First-principles data

At the DFT-r2SCAN level, orthorhombic Ni2GaGe2 (No. 59) shows a reflectance at a wavelength of 450 nm of 54 %, a reflectance at a wavelength of 550 nm of 60 %, a reflectance at a wavelength of 633 nm of 60 % and a reflectance at a wavelength of 650 nm of 60 %.
At the DFT-r2SCAN level, cubic NaBrO3 (No. 198) shows a single-axis rms displacement u_rms (Na, 0 K) of 0.070 Å, a single-axis rms displacement u_rms (Br, 0 K) of 0.043 Å and a single-axis rms displacement u_rms (O, 0 K) of 0.071 Å.
According to HISS, the (010) surface of InAlSe2 (C2/c) (12.1 Å film) has a calculated minimum direct band gap of 1.179 eV.
At the DFT-r2SCAN level, Sc4TiGa5 (P4/mmm) shows a Sc 3d contribution to N(EF) in states per eV per Sc atom of 0.48, a Ti 3d contribution to N(EF) in states per eV per Ti atom of 0.61, a Ga 4s contribution to N(EF) in states per eV per Ga atom of 0.036 and a Ga 4p contribution to N(EF) in states per eV per Ga atom of 0.11.
According to DFT-r2SCAN, monoclinic Ca2N2At (No. 15) has a formation energy per atom of -0.99 eV/atom.
According to r2SCAN+rVV10, Fr2PCl5 (I4mm) has an electron density-of-states effective mass of 2.6 m_0, a NC (300 K) of 1.1e+20 cm⁻³, an energy of the next conduction band above the lowest one of 0.39 eV, an effective mass of a hole (m*h) of 3.0 m_0, a mh* (DOS) of 6.4 m_0 and a NV (300 K) of 4.1e+20 cm⁻³.
According to DFT-r2SCAN, monoclinic Ag8ZnGa2 (No. 12) has an average interband contribution to Im(ε) in the 800–2500 nm range of 40.
According to r2SCAN+rVV10 with HSE06 band edges, the Fd-3m La2Zr2O7(110)/R-3m SnSb2Te4(0001) heterojunction has a band offset VBM(La2Zr2O7) − VBM(SnSb2Te4) of -1.91 eV and a band offset CBM(La2Zr2O7) − CBM(SnSb2Te4) of 3.41 eV.
At the DFT-r2SCAN level, TiIr4Zn3 (I4/mmm) shows an interband contribution to ε2 at 3 eV of 22 and an interband contribution to ε2 at 5 eV of 9.8.
According to r2SCAN+rVV10, (Ta2O5)0.613(HfO2)0.319(La2O3)0.067 glass (remark: a learned potential made the glass) has a site-averaged Hf Born charge of 5.29 e, a site-averaged La Born charge of 4.55 e, a site-averaged O Born charge of -2.46 e and a site-averaged Ta Born charge of 5.92 e.
At the DFT-r2SCAN level, neutral V(Li) in monoclinic LiTa3O8 (No. 14) (Li-rich) shows a ΔEf of 5.88 eV.
According to DFT-HSE06, tetragonal TiC (No. 139) has a DOS near EF (about ±0.4 eV) of 0.099 states/eV per atom and a frequency of the highest optical mode at Γ in the computed cell of 626.7 cm⁻¹.
At the SevenNet-l3i5 (machine-learned potential) level, monoclinic SbSO3F (No. 11) shows a lowest zone-center optical phonon frequency (negative if imaginary) of 41.17 cm⁻¹.
According to DFT-r2SCAN, triclinic BaLa2Si28N40 (No. 1) has a formation energy per atom of -1.29 eV/atom.
According to DFT-HSE06, Ba2TeS4 (P21/m) has a calculated band-gap energy of 2.21 eV.
At the r2SCAN+rVV10 level, a (100)-oriented surface of monoclinic SnS2O6F2 (No. 14) (terminated by O (out of SnO) over Sn (out of SnO) and O) shows an outward relaxation of surface O atoms relative to the slab center of -0.26 Å.